Computed values

formula & symmetry & functional & cell volume V (hexagonal axes) [Å³] & number of formula units Z & volume per atom [Å³] \\
\hline
rhombohedral Mg$_{4}$Pt$_{4}$NiSn$_{6}$ & R3m & PBE & 954.0 & 3 & 21.20 \\